Computed values

Calculations on orthorhombic Ir2S2BrCl (Pmm2) with r2SCAN + spin-orbit coupling yield a VB spin splitting of 0.00 meV, a valence-band spin-splitting constant of 0.25 eV Å and a magnitude of the conduction-band spin splitting of 11 meV.